DFT results

| Formula | Symmetry | Case | expt. | Functional | Remark | Result |
|---|---|---|---|---|---|---|
| NiAs-type magnesium selenide | - | - | MgSe (zincblende, F-43m): band gap 4.0 eV | hybrid DFT (HSE06) | - | calculated energy band gap 3.35 eV |
| K₂SrNpO₄ | P2/m, monoclinic | - | - | r2SCAN+U | - | formation energy -2.74 eV per atom |
| ScSnF₅ | C2/c, monoclinic | - | - | DFT (r2SCAN) | - | effective mass of electrons 1.10 m_0 |
| V₃Te₄ | C2/m, monoclinic | - | - | DFT (r2SCAN) | has imaginary modes; without LO-TO splitting | highest optical phonon frequency at Γ 229 1/cm |
| CsK₂WF₆ | P2₁/c, monoclinic | - | - | r2SCAN+U | - | μ_0M_s 0.18 T |
| beta-Ge3N4 | P63/m | - | - | an optimally tuned hybrid (PBE-based) | - | tuned SR EXX fraction 21.6 %; spread Ω of the Wannier function used in the optimal tuning 1.30 Å² |
| BaLaBiNiO₆ | P1, triclinic | - | - | r2SCAN+U shifted to the HSE06 gap | - | index of refraction at 589 nm for light polarized 29° from the c-axis 2.41; refractive index n at 43° from [010] (λ = 589 nm) 2.42; index of refraction at 589 nm for light polarized 61° from the c-axis 2.47 |
| TaSbF₁₀ | P1̄, triclinic | - | - | r2SCAN+rVV10 | without LO-TO splitting | highest optical phonon frequency at Γ 769 1/cm |
| Ti₅TaFe₄ | P4/mmm, tetragonal | - | - | DFT (r2SCAN) | - | L* 81; CIELAB red-green coordinate a* 0.00; b* value 0.00; C* (CIELAB color) 0.00 |
| TeS | P3₁21, trigonal | - | - | r2SCAN+D4 | - | calculated smallest valence-to-conduction band separation at the same k-point 1.01 eV |
| LiNi₁₅Th₁₆N₃₂ | I4/m, tetragonal | neutral nitrogen monovacancy, N-rich | - | DFT (r2SCAN) | - | formation energy 0.68 eV |
| film of cubic Pt(110) on cubic LiZnN(110) | - | - | - | r2SCAN+rVV10 | - | shortest interatomic distance across the interface 2.10 Å; potential step due to the interface dipole 1.90 eV |
| stibiocolumbite (NbSbO₄) | - | tin-for-antimony substitution, in the growth that favours it most | - | r2SCAN with HSE06 band edges | further charges may be stable | charge-state 0 formation energy (EF at the VB maximum) 1.35 eV; charge-state -1 formation energy (EF at the VB maximum) 2.72 eV |
| TaFeB₃ | Cmcm, orthorhombic | - | - | DFT (r2SCAN) | - | modulus of rigidity (G) 213 GPa; elastic modulus (E) 505 GPa |
| YAlN₂ | P3m1, trigonal | - | - | DFT (r2SCAN) | - | a-axis lattice constant 3.464 Å; unit cell dimension c 5.482 Å; ρ_calc 4.194 g/cm^3; average distance from each atom to its closest neighbor 1.978 Å |
| Rb₂K₃TeO₆ | C2/m, monoclinic | - | - | DFT (r2SCAN) | - | formation energy -1.45 eV per atom |